Simulation summary

| Compound | Symmetry | Theory | Result |
|---|---|---|---|
| triclinic PdP3O9 | P-1, no. 2 | r²SCAN | mean onsite force constant of the palladium atoms 421 N/m; mean onsite force constant of the phosphorus atoms 972 N/m; mean onsite force constant of the oxygen atoms 383 N/m |
| trigonal Sr3Al2MoO9 (strontium aluminum molybdenum oxide) | P-3m1, no. 164 | r²SCAN | mean onsite force constant of the strontium atoms 122 N/m; mean onsite force constant of the aluminum atoms 286 N/m; mean onsite force constant of the molybdenum atoms 626 N/m; mean onsite force constant of the oxygen atoms 216 N/m |
| orthorhombic NbCu3Se2S2 | Cmm2, no. 35 | r²SCAN | mean onsite force constant of the copper atoms 76 N/m; mean onsite force constant of the niobium atoms 389 N/m; mean onsite force constant of the selenium atoms 144 N/m; mean onsite force constant of the sulfur atoms 159 N/m |
| rhombohedral CaSrSeS | R3m, no. 160 | r²SCAN+rVV10 | mean onsite force constant of the strontium atoms 90 N/m; mean onsite force constant of the calcium atoms 78 N/m; mean onsite force constant of the selenium atoms 87 N/m; mean onsite force constant of the sulfur atoms 82 N/m |
| La3AgGeTe7 | P63 | r²SCAN+rVV10 | mean onsite force constant of the silver atoms 70 N/m; mean onsite force constant of the lanthanum atoms 84 N/m; mean onsite force constant of the germanium atoms 164 N/m; mean onsite force constant of the tellurium atoms 89 N/m |
| cubic GaSi23 (gallium silicide) | Pm-3n, no. 223 | r²SCAN | mean onsite force constant of the gallium atoms 3 N/m; mean onsite force constant of the silicon atoms 198 N/m |
| LaNi2B2C | I4/mmm | r²SCAN | mean onsite force constant of the lanthanum atoms 149 N/m; mean onsite force constant of the nickel atoms 132 N/m; mean onsite force constant of the boron atoms 219 N/m; mean onsite force constant of the carbon atoms 342 N/m |
| monoclinic Y2Ti2O7 (yttrium titanium oxide) | C2/m, no. 12 | r²SCAN | mean onsite force constant of the yttrium atoms 241 N/m; mean onsite force constant of the titanium atoms 511 N/m; mean onsite force constant of the oxygen atoms 209 N/m |
| β-Ta3Ge | - | r²SCAN | mean onsite force constant of the tantalum atoms 210 N/m; mean onsite force constant of the germanium atoms 247 N/m |
| marcasite CrSb2 | - | r²SCAN | mean onsite force constant of the chromium atoms 138 N/m; mean onsite force constant of the antimony atoms 116 N/m |
| tetragonal CuCaSeF | P4/nmm, no. 129 | r²SCAN | mean onsite force constant of the calcium atoms 95 N/m; mean onsite force constant of the copper atoms 39 N/m; mean onsite force constant of the selenium atoms 106 N/m; mean onsite force constant of the fluorine atoms 87 N/m |
| orthorhombic ZnInCrS4 (zinc indium chromium sulfide) | Imma, no. 74 | r²SCAN | mean onsite force constant of the zinc atoms 89 N/m; mean onsite force constant of the indium atoms 147 N/m; mean onsite force constant of the chromium atoms 174 N/m; mean onsite force constant of the sulfur atoms 140 N/m |